Simulation summary

r2SCAN+SOC predicts that v_Pt[0] in YPt2Al (space group R-3m, No. 166) (32-atom host supercell) has a density of states N(E) averaged over approximately E_F ± 0.4 eV of 0.450 states/eV per atom.
r2SCAN gives Cu3VO6 (space group Cmc21, No. 36) a cell volume per atom of 12.5 Å³ per atom.